V5ReRu4 (P4/mmm) | r²SCAN | unit cell volume (Z = 1) 134.2 Å³
tetragonal CsLaNb2O7 (P4/mmm) | SevenNet-l3i5 (machine-learned potential) | unit cell volume 180.2 Å³ | number of atoms in the cell 11
tetragonal LaRu2Si2 (I4/mmm) | PET-OMAD-S (machine-learned potential) | unit cell volume 173.8 Å³ | number of atoms in the cell 10
rock-salt SrTe (Fm-3m) | MACE-MPA-0 (machine-learned potential) | unit cell volume (8 atoms) 302.9 Å³